Compound	Symmetry	Method	Result
HgGeSb₂Te₅	P3m1, No. 156	LDA	unit cell volume (Z = 1) 259.8 Å³
InAl₂	R-3m, No. 166	LDA	unit cell volume (hexagonal axes, Z = 3) 199.5 Å³
HfTa2NbN4	P3m1	PBE	unit cell volume 108.5 Å³; number of formula units Z 1
Ca₂CdSnCl₈	P4mm, No. 99	SevenNet-0+D3(BJ) (machine-learned potential)	unit cell volume (12 atoms) 321.8 Å³; volume per atom 26.82 Å³
Pb2TiS3Se3	P3m1	rVV10	unit cell volume 222.1 Å³; number of formula units Z 1
Li₆TaNbO₈	Pm, No. 6	PBEsol	unit cell volume 178.0 Å³; number of formula units Z 1
Ti₂WHf₃	P4/mmm, No. 123	HSE06	unit cell volume (6 atoms) 118.4 Å³
HfNiPd	I4mm, No. 107	r²SCAN	unit cell volume (Z = 2) 92.34 Å³
HfTaSi	Fmmm, No. 69	LDA	unit cell volume 394.2 Å³; number of formula units Z 8
ZrTa₂NbB₄	Pmm2, No. 25	PBEsol	unit cell volume (Z = 1) 92.91 Å³
H₄Pb₂CuO₄BrCl	P4mm, No. 99	PBE+U	unit cell volume 206.0 Å³; number of formula units Z 1; volume per atom 15.85 Å³
fluorite-type LaH2	Fm-3m	PBE	unit cell volume (12 atoms) 181.4 Å³; volume per atom 15.12 Å³
MgGa₂GeN₄	I-42m, No. 121	r²SCAN	unit cell volume (Z = 2) 184.5 Å³; volume per atom 11.53 Å³
YAu₂	I4/mmm, No. 139	PBEsol	unit cell volume (6 atoms) 121.2 Å³; volume per atom 20.20 Å³
K2Mg2Si2O7	P-31m	PBEsol	unit cell volume 147.5 Å³; number of formula units Z 1; volume per atom 11.35 Å³
Fe₄CoIr₃	Im-3m, No. 229	r²SCAN	unit cell volume 211.0 Å³; number of formula units Z 2; volume per atom 13.19 Å³